DFT results

GFN1-xTB (tight binding) run on In2PAs in Pmn21 finished: unit cell volume (8 atoms) = 218.0 Å³
hybrid DFT (HSE06) run on Pd₂AgSn₂ in #164 finished: volume of the unit cell (Z = 1) = 98.83 Å³
r2SCAN+U run on K₃Ga₂V₃O₁₂ in #15 finished: volume of the conventional unit cell = 1070 Å³, number of atoms in the cell = 80
PBE+U run on CsKCoF₄ in #1 finished: cell volume V = 510.4 Å³, number of atoms in the cell = 28
optB88-vdW run on BeHg₃S₄ in #215 finished: unit-cell volume (8 atoms) = 184.5 Å³
SevenNet-l3i5 (machine-learned potential) run on LaTi₃ in #187 finished: volume of the unit cell = 86.88 Å³, number of atoms in the cell = 4
DFT-PBEsol run on ZrTa7 in P4/mmm finished: conventional cell volume (8 atoms) = 144.9 Å³
DFT-PBE run on AuGaO₃ in #15 finished: unit cell volume (Z = 4) = 254.7 Å³, volume per atom = 12.73 Å³
EAM (force field) run on CoFe2Ni in Pmm2 finished: unit cell volume = 45.17 Å³, number of atoms in the cell = 4, volume per atom = 11.29 Å³
DFT-PBEsol run on Mg₂ScPd₉ in #166 finished: volume of the conventional unit cell (hexagonal axes) = 597.4 Å³, number of formula units Z = 3
r2SCAN+U run on Sr₂MnFeO₆ in #123 finished: unit cell volume (Z = 1) = 113.4 Å³
r2SCAN+rVV10 run on LaPdSb in #216 finished: unit cell volume = 314.2 Å³, number of atoms in the cell = 12, volume per atom = 26.18 Å³
SevenNet-0 (machine-learned potential) run on Mg₉InGa₂ in #123 finished: unit cell volume = 256.2 Å³, number of formula units Z = 1, volume per atom = 21.35 Å³
DFT-PBE run on BaSrGa4 in Pmmm finished: cell volume V = 167.8 Å³, number of formula units Z = 1
vdW-DF-cx run on TiCu₂Ge in #123 finished: cell volume V = 53.54 Å³, number of atoms in the cell = 4, volume per atom = 13.39 Å³
DFT (r2SCAN) run on K₂Pt(CN)₄I₂ in #14 finished: unit-cell volume = 573.8 Å³, number of atoms in the cell = 26
DFT-PBEsol run on HfNbO₄ in #115 finished: unit cell volume = 63.25 Å³, number of formula units Z = 1
r2SCAN+D3(BJ) run on C₂H₆Zn in #14 finished: cell volume V (Z = 2) = 166.6 Å³
r2SCAN+rVV10 run on ScIrSbTe5 in P21/m finished: unit-cell volume (32 atoms) = 916.8 Å³, volume per atom = 28.65 Å³
DFT (r2SCAN) run on Ru₃Ir in #187 finished: cell volume V = 54.77 Å³, number of atoms in the cell = 4
r2SCAN0 run on CdZnSnSe₄ in #82 finished: volume of the unit cell (Z = 2) = 380.4 Å³
PET-OMat-S (machine-learned potential) run on FeCoNiAl in P4mm finished: unit-cell volume = 47.10 Å³, number of atoms in the cell = 4, volume per atom = 11.77 Å³
DFT (r2SCAN) run on In₃Al₂P₄As in #5 finished: unit cell volume = 478.2 Å³, number of formula units Z = 2
r2SCAN+U run on Ra₂ZnPuO₆ in #71 finished: volume of the unit cell (Z = 2) = 306.0 Å³
hybrid DFT (HSE06) run on VO₂ in #5 finished: conventional cell volume = 273.1 Å³, number of atoms in the cell = 24
hybrid DFT (HSE06) run on Cs2ZnCl2Br2 in I4/mmm finished: conventional cell volume = 477.0 Å³, number of atoms in the cell = 14
DFT (r2SCAN) run on TbNiGe3 in Cmmm finished: unit cell volume = 357.4 Å³, number of formula units Z = 4
hybrid DFT (HSE06) run on Ga2SiO5 in Pnma finished: cell volume V (Z = 4) = 361.6 Å³
DFT-PBEsol run on In₆AlAs₆Sb in #160 finished: unit cell volume (hexagonal axes) = 1191 Å³, number of formula units Z = 3, volume per atom = 28.35 Å³
DFT-PBEsol run on PtAl3 in P21/m finished: volume of the conventional unit cell = 124.1 Å³, number of atoms in the cell = 8, volume per atom = 15.51 Å³
DFT (r2SCAN) run on KF₃ in #58 finished: unit cell volume = 136.1 Å³, number of atoms in the cell = 8
r2SCAN+rVV10 run on CaNb2N4 in Pc finished: unit cell volume = 192.9 Å³, number of atoms in the cell = 14